{"compound": "rhombohedral Ta2W2O11", "space_group": "R-3m, no. 166", "method": "r²SCAN+rVV10", "11 component of the elastic stiffness tensor in Voigt notation [GPa]": 164, "12 component of the elastic stiffness tensor in Voigt notation [GPa]": 85.3, "13 component of the elastic stiffness tensor in Voigt notation [GPa]": 34.7, "33 component of the elastic stiffness tensor in Voigt notation [GPa]": 43.6, "44 component of the elastic stiffness tensor in Voigt notation [GPa]": 19.5, "14 component of the elastic stiffness tensor in Voigt notation [GPa]": -8.1}
{"compound": "monoclinic CaYIr", "space_group": "C2/m, no. 12", "method": "r2SCAN meta-GGA", "44 component of the elastic stiffness tensor in Voigt notation [GPa]": 32.8, "55 component of the elastic stiffness tensor in Voigt notation [GPa]": 26.5, "66 component of the elastic stiffness tensor in Voigt notation [GPa]": 29.7, "15 component of the elastic stiffness tensor in Voigt notation [GPa]": 6.9, "25 component of the elastic stiffness tensor in Voigt notation [GPa]": 2.9, "35 component of the elastic stiffness tensor in Voigt notation [GPa]": 15.4}
{"compound": "triclinic InPSeS3", "space_group": "P1, no. 1", "method": "r²SCAN+rVV10", "44 component of the elastic stiffness tensor in Voigt notation [GPa]": 22.2, "55 component of the elastic stiffness tensor in Voigt notation [GPa]": 23.3, "66 component of the elastic stiffness tensor in Voigt notation [GPa]": 14.2, "14 component of the elastic stiffness tensor in Voigt notation [GPa]": 0.6, "15 component of the elastic stiffness tensor in Voigt notation [GPa]": -0.9, "16 component of the elastic stiffness tensor in Voigt notation [GPa]": -0.3}
{"compound": "orthorhombic Cd3TeS2", "space_group": "Fdd2, no. 43", "method": "r²SCAN+rVV10", "44 component of the elastic stiffness tensor in Voigt notation [GPa]": 23.0, "55 component of the elastic stiffness tensor in Voigt notation [GPa]": 23.1, "66 component of the elastic stiffness tensor in Voigt notation [GPa]": 8.4}
{"compound": "SrCaMgSbAs", "space_group": "Cmc21", "method": "r²SCAN+rVV10", "44 component of the elastic stiffness tensor in Voigt notation [GPa]": 26.9, "55 component of the elastic stiffness tensor in Voigt notation [GPa]": 30.9, "66 component of the elastic stiffness tensor in Voigt notation [GPa]": 37.1}
{"compound": "orthorhombic ThMoB4", "space_group": "Cmmm, no. 65", "method": "r2SCAN meta-GGA", "11 component of the elastic stiffness tensor in Voigt notation [GPa]": 469, "12 component of the elastic stiffness tensor in Voigt notation [GPa]": 79.7, "13 component of the elastic stiffness tensor in Voigt notation [GPa]": 132, "22 component of the elastic stiffness tensor in Voigt notation [GPa]": 470, "23 component of the elastic stiffness tensor in Voigt notation [GPa]": 126, "33 component of the elastic stiffness tensor in Voigt notation [GPa]": 419}
{"compound": "orthorhombic Cu2ZnGeSe2S2", "space_group": "Fmm2, no. 42", "method": "r2SCAN meta-GGA", "11 component of the elastic stiffness tensor in Voigt notation [GPa]": 123, "12 component of the elastic stiffness tensor in Voigt notation [GPa]": 35.3, "13 component of the elastic stiffness tensor in Voigt notation [GPa]": 60.9, "22 component of the elastic stiffness tensor in Voigt notation [GPa]": 136, "23 component of the elastic stiffness tensor in Voigt notation [GPa]": 60.5, "33 component of the elastic stiffness tensor in Voigt notation [GPa]": 103}
{"compound": "tetragonal Ca4AuSn3", "space_group": "P4/mmm, no. 123", "method": "r2SCAN meta-GGA", "11 component of the elastic stiffness tensor in Voigt notation [GPa]": 76.6, "12 component of the elastic stiffness tensor in Voigt notation [GPa]": 23.4, "13 component of the elastic stiffness tensor in Voigt notation [GPa]": 31.5, "33 component of the elastic stiffness tensor in Voigt notation [GPa]": 90.7, "44 component of the elastic stiffness tensor in Voigt notation [GPa]": 28.5, "66 component of the elastic stiffness tensor in Voigt notation [GPa]": 22.8}
{"compound": "Mg2Rh3Ga", "space_group": "P-3m1", "method": "r2SCAN meta-GGA", "11 component of the elastic stiffness tensor in Voigt notation [GPa]": 273, "12 component of the elastic stiffness tensor in Voigt notation [GPa]": 106, "13 component of the elastic stiffness tensor in Voigt notation [GPa]": 94.7, "33 component of the elastic stiffness tensor in Voigt notation [GPa]": 280, "44 component of the elastic stiffness tensor in Voigt notation [GPa]": 78.0, "14 component of the elastic stiffness tensor in Voigt notation [GPa]": -8.6}
{"compound": "Zr2Ni2Cu", "space_group": "Immm", "method": "r2SCAN meta-GGA", "44 component of the elastic stiffness tensor in Voigt notation [GPa]": 39.3, "55 component of the elastic stiffness tensor in Voigt notation [GPa]": 39.3, "66 component of the elastic stiffness tensor in Voigt notation [GPa]": 79.5}
{"compound": "NiIrTe4", "space_group": "P2/m", "method": "r²SCAN+rVV10", "46 component of the elastic stiffness tensor in Voigt notation [GPa]": -4.3}
{"compound": "orthorhombic MgHgSe2", "space_group": "Pmn21, no. 31", "method": "r²SCAN+rVV10", "11 component of the elastic stiffness tensor in Voigt notation [GPa]": 73.2, "12 component of the elastic stiffness tensor in Voigt notation [GPa]": 44.6, "13 component of the elastic stiffness tensor in Voigt notation [GPa]": 38.9, "22 component of the elastic stiffness tensor in Voigt notation [GPa]": 67.8, "23 component of the elastic stiffness tensor in Voigt notation [GPa]": 34.8, "33 component of the elastic stiffness tensor in Voigt notation [GPa]": 81.7}
{"compound": "tetragonal LaZrIr2Al", "space_group": "I-4m2, no. 119", "method": "r2SCAN meta-GGA", "11 component of the elastic stiffness tensor in Voigt notation [GPa]": 152, "12 component of the elastic stiffness tensor in Voigt notation [GPa]": 129, "13 component of the elastic stiffness tensor in Voigt notation [GPa]": 116, "33 component of the elastic stiffness tensor in Voigt notation [GPa]": 192, "44 component of the elastic stiffness tensor in Voigt notation [GPa]": 1.9, "66 component of the elastic stiffness tensor in Voigt notation [GPa]": 42.9}
{"compound": "monoclinic In2TeSe2", "space_group": "C2/m, no. 12", "method": "r²SCAN+rVV10", "44 component of the elastic stiffness tensor in Voigt notation [GPa]": 15.4, "55 component of the elastic stiffness tensor in Voigt notation [GPa]": 7.2, "66 component of the elastic stiffness tensor in Voigt notation [GPa]": 11.3, "15 component of the elastic stiffness tensor in Voigt notation [GPa]": -1.3, "25 component of the elastic stiffness tensor in Voigt notation [GPa]": 3.4, "35 component of the elastic stiffness tensor in Voigt notation [GPa]": -4.1}
{"compound": "monoclinic La4IrAsTe2", "space_group": "P2/m, no. 10", "method": "r²SCAN+rVV10", "55 component of the elastic stiffness tensor in Voigt notation [GPa]": 42.8, "15 component of the elastic stiffness tensor in Voigt notation [GPa]": -17.9, "25 component of the elastic stiffness tensor in Voigt notation [GPa]": 13.7, "35 component of the elastic stiffness tensor in Voigt notation [GPa]": -4.5}
{"compound": "triclinic C9H10N2S", "space_group": "P-1, no. 2", "method": "r²SCAN+rVV10", "24 component of the elastic stiffness tensor in Voigt notation [GPa]": 1.0, "25 component of the elastic stiffness tensor in Voigt notation [GPa]": -0.5, "26 component of the elastic stiffness tensor in Voigt notation [GPa]": 0.7, "34 component of the elastic stiffness tensor in Voigt notation [GPa]": -1.2, "35 component of the elastic stiffness tensor in Voigt notation [GPa]": 3.1, "36 component of the elastic stiffness tensor in Voigt notation [GPa]": -0.2}
{"compound": "orthorhombic MgZn6Ga", "space_group": "Pmm2, no. 25", "method": "r2SCAN meta-GGA", "remark": "elastically unstable", "44 component of the elastic stiffness tensor in Voigt notation [GPa]": -2.5, "55 component of the elastic stiffness tensor in Voigt notation [GPa]": 14.2, "66 component of the elastic stiffness tensor in Voigt notation [GPa]": 47.3}
{"compound": "triclinic Sr3Ca3Ru4O14", "space_group": "P1, no. 1", "method": "r2SCAN meta-GGA", "44 component of the elastic stiffness tensor in Voigt notation [GPa]": 66.6, "55 component of the elastic stiffness tensor in Voigt notation [GPa]": 69.4, "66 component of the elastic stiffness tensor in Voigt notation [GPa]": 92.8, "14 component of the elastic stiffness tensor in Voigt notation [GPa]": 0.4, "15 component of the elastic stiffness tensor in Voigt notation [GPa]": 2.7, "16 component of the elastic stiffness tensor in Voigt notation [GPa]": 0.6}
{"compound": "monoclinic Sc2MoMn3", "space_group": "C2/m, no. 12", "method": "r2SCAN meta-GGA", "11 component of the elastic stiffness tensor in Voigt notation [GPa]": 131, "12 component of the elastic stiffness tensor in Voigt notation [GPa]": 40.3, "13 component of the elastic stiffness tensor in Voigt notation [GPa]": 44.7, "22 component of the elastic stiffness tensor in Voigt notation [GPa]": 144, "23 component of the elastic stiffness tensor in Voigt notation [GPa]": 46.6, "33 component of the elastic stiffness tensor in Voigt notation [GPa]": 153}
{"compound": "monoclinic La4PtTe2S", "space_group": "P2/m, no. 10", "method": "r²SCAN+rVV10", "46 component of the elastic stiffness tensor in Voigt notation [GPa]": 8.8}
{"compound": "LaGaAl2", "space_group": "Ama2", "method": "r2SCAN meta-GGA", "11 component of the elastic stiffness tensor in Voigt notation [GPa]": 154, "12 component of the elastic stiffness tensor in Voigt notation [GPa]": 37.6, "13 component of the elastic stiffness tensor in Voigt notation [GPa]": 37.6, "22 component of the elastic stiffness tensor in Voigt notation [GPa]": 100, "23 component of the elastic stiffness tensor in Voigt notation [GPa]": 46.2, "33 component of the elastic stiffness tensor in Voigt notation [GPa]": 108}
{"compound": "Ca2MgZn2", "space_group": "Immm", "method": "r2SCAN meta-GGA", "11 component of the elastic stiffness tensor in Voigt notation [GPa]": 59.9, "12 component of the elastic stiffness tensor in Voigt notation [GPa]": 31.5, "13 component of the elastic stiffness tensor in Voigt notation [GPa]": 32.5, "22 component of the elastic stiffness tensor in Voigt notation [GPa]": 54.6, "23 component of the elastic stiffness tensor in Voigt notation [GPa]": 27.0, "33 component of the elastic stiffness tensor in Voigt notation [GPa]": 43.4}
{"compound": "Ag4In2Ga5", "space_group": "Immm", "method": "r2SCAN meta-GGA", "remark": "elastically unstable", "11 component of the elastic stiffness tensor in Voigt notation [GPa]": 124, "12 component of the elastic stiffness tensor in Voigt notation [GPa]": 37.6, "13 component of the elastic stiffness tensor in Voigt notation [GPa]": 54.5, "22 component of the elastic stiffness tensor in Voigt notation [GPa]": 58.1, "23 component of the elastic stiffness tensor in Voigt notation [GPa]": 71.0, "33 component of the elastic stiffness tensor in Voigt notation [GPa]": 88.9}
{"compound": "MnMo2O8", "space_group": "P-1", "method": "r²SCAN+U+rVV10", "24 component of the elastic stiffness tensor in Voigt notation [GPa]": 1.2, "25 component of the elastic stiffness tensor in Voigt notation [GPa]": 0.7, "26 component of the elastic stiffness tensor in Voigt notation [GPa]": -25.9, "34 component of the elastic stiffness tensor in Voigt notation [GPa]": 10.2, "35 component of the elastic stiffness tensor in Voigt notation [GPa]": -6.3, "36 component of the elastic stiffness tensor in Voigt notation [GPa]": -3.9}